Sr-In-Ga compound Sr3In2Ga9 in Immm; r²SCAN; Sr 4d PDOS at E_F (states/eV/Sr atom) 0.32; In 5s PDOS at E_F (states/eV/In atom) 0.085; In 5p PDOS at E_F (states/eV/In atom) 0.29; Ga 4s PDOS at E_F (states/eV/Ga atom) 0.068; Ga 4p PDOS at E_F (states/eV/Ga atom) 0.25
C17H10AgF5N4O2 in P-1; r2SCAN+rVV10; atomic volume 10.2 Å³/atom
KLiPuSe3 (potassium lithium plutonium selenide) in Cmcm; r2SCAN+rVV10; principal component of the electric field gradient at the potassium site 0.115 ×10²¹ V/m²; η_Q(K) 0.80; magnitude of the K quadrupole coupling constant 0.168 MHz; frequency of the uppermost K NQR line 0.093 MHz; principal component of the electric field gradient at the lithium site -0.047 ×10²¹ V/m²; η_Q(Li) 0.70
amorphous In47Zn30Al12Sn11 oxide; r²SCAN (remark: a learned potential made the glass); ε(0) 13.972
MgSc2Fe in P4/mmm, -1% biaxial strain in the (001) plane; SevenNet-0 (machine-learned potential); atomic volume 19.6 Å³/atom
SrBe2N2 (strontium beryllium nitride) in I4/mcm, Al-on-Be substitution, in the growth limit that most favours this defect; r2SCAN with HSE06 band edges; formation energy (charge +1, Fermi level at VBM) -0.73 eV
TiCuAl3 in P3m1; r2SCAN+rVV10+SOC; atomic volume 16.3 Å³/atom
La3As5O12(3-1-21) slab in R3; r²SCAN (remark: perhaps lowered by a distortion); E_surf 0.53 J m-2
Nb2GaC (niobium gallium carbide) in R3m; r²SCAN (remark: doubtful); lattice parameter c 20.59 angstrom
CsC4O2N2H3S in C2/m; r2SCAN shifted to the HSE06 gap; principal refractive index at 589 nm (23° from a) 1.55; refractive index for 589 nm light polarised parallel to the b-axis 1.95; n (λ = 589 nm, E at 12° to c) 1.98
Pd-Au compound Pd7Au in Fm-3m; SevenNet-0 (machine-learned potential); VRH shear modulus G 41.96 GPa; E_VRH 116.1 GPa; second-order elastic constant C11 192.8 GPa; second-order elastic constant C12 152.5 GPa; second-order elastic constant C44 68.25 GPa; Poisson's ratio from the Hill-averaged bulk and shear moduli 0.383
Ca-Ir-Cu compound Ca2IrCu in Amm2; r²SCAN; intensity reflection coefficient at 450 nm 44 %; intensity reflection coefficient at 550 nm 50 %; intensity reflection coefficient at 633 nm 53 %; intensity reflection coefficient at 650 nm 52 %
InMnVF6 in P312; r²SCAN (remark: doubtful: the run may have ended in a false, metastable or unconverged electronic or spin state); calculated energy band gap 0.00 eV
Y3ScPt4Sb4 (yttrium scandium platinum antimonide) in P-43m; GGA-PBEsol; E_f -1.22 eV/atom
C13H8CuN7S in P21/m; r2SCAN + spin-orbit coupling; SOC-induced valence-band spin splitting 0.00 meV; valence-band spin-splitting constant 0.00 eV Å; SOC-induced conduction-band spin splitting 0.00 meV; spin-splitting parameter α of the conduction band 0.00 eV Å
Zr6FeBi2 in P-62m; PBEsol+DMFT; maximum long-time d-shell magnetic moment in the paramagnetic phase 0.411 μ_B; maximum short-time (τ = 0) d-shell moment 1.833 μ_B; ratio of the quasiparticle effective mass to the band mass 1.124
CuZnSe2O6 in P21/c; r²SCAN; N_V (300 K) 2.4e+20 cm⁻³; E(VB) − E(VB−1) in the spin channel of the valence-band maximum 0.00 eV; absolute energy difference between the majority- and minority-spin VBMs 0.13 eV
Ba3Ge2N2 in P21/m, holes; r2SCAN + spin-orbit coupling (remark: The undoped crystal's own electrons and holes change the coefficient by 10 μV/K or more up to 10²¹ per cm³ at 300 K, up to 10²¹ at 600 K and up to 10²¹ at 900 K, and the second set's often at heavier doping and lower temperature too. Those values, of which some even have their sign reversed, hang on the overlap, and on giving electrons and holes the same relaxation time. r2SCAN can close a real gap. HSE06 gives these bands no gap); 900 K Seebeck coefficient when doped to 1e+18 carriers per cubic centimeter -22 uV/K; 900 K Seebeck coefficient when doped to 1e+19 carriers per cubic centimeter -22 uV/K; 900 K Seebeck coefficient when doped to 1e+20 carriers per cubic centimeter -23 uV/K; 900 K Seebeck coefficient when doped to 1e+21 carriers per cubic centimeter -35 uV/K
MgZnPdO4 (magnesium zinc palladium oxide) in Imma; r²SCAN; highest LO frequency of the IR-active modes 687 cm-1
SnTaSe2 (tin tantalum selenide) in C2; r²SCAN; calculated energy band gap 0.00 eV
BaInCl3 (barium indium chloride) in P21/m; r2SCAN+rVV10 shifted to the HSE06 gap; E_onset (direct absorption, α = 1/μm) 4.11 eV; calculated energy difference ΔE (absorption onset minus band gap) 0.06 eV; E_onset (direct absorption, α = 10/μm) 4.47 eV; α_dir(589 nm) 0.00 per μm; photovoltaic efficiency limit of a 0.5 μm film from direct optical transitions 0.0 %
WRu7 in P-6m2; r²SCAN; compression modulus 336 GPa
MgPbF6 in R-3; optPBE-vdW; E_f -2.68 eV/atom
Ta-Ni-Sn compound TaNi6Sn in P4/mmm; HISS; lowest zone-centre optic mode frequency (negative when imaginary) 117.9 cm-1
FeScO3 (iron scandium oxide) in Pnma; r2SCAN+U; E(VB) − E(VB−1) in the spin channel of the valence-band maximum 0.00 eV
Ti-V-Mo compound TiV2Mo in Immm, (001) surface; r2SCAN+rVV10; E_surf 2.66 J m-2
Sn2GeS4 in Cm, 119Sn Mössbauer spectrum; r2SCAN+rVV10; Sn isomer shift relative to CaSnO3 or SnO2 3.51 mm/s; quadrupole splitting ΔE_Q of Sn -1.09 mm/s; principal component of the electric field gradient at the tin site 12.5 ×10²¹ V/m²; η_Q(Sn) 0.57
TaZr2MoP4 (tantalum zirconium molybdenum phosphide) in Pmm2; AM05; E_f -1.05 eV/atom
Cu2GeSe4 in I-42m; r²SCAN; compression modulus 40 GPa
Mn3SnO8 (manganese tin oxide) in P63mc; r2SCAN+U; manganese phonon band centre 345 cm-1; tin phonon band centre 203 cm-1; oxygen phonon band centre 490 cm-1
Pnma SrGd2O4(001) on Pnma Ca2GeO4(100); r2SCAN+rVV10 with HSE06 band edges (remark: 4f levels left out); valence band offset E_v(SrGd2O4) − E_v(Ca2GeO4) 0.94 eV; conduction band offset E_c(SrGd2O4) − E_c(Ca2GeO4) 0.58 eV
Sc6S5 (scandium sulfide) in C2/m; r²SCAN (remark: −3.43 eV on another face); OH adsorption energy minus OOH adsorption energy with the r2SCAN meta-GGA functional -3.804 eV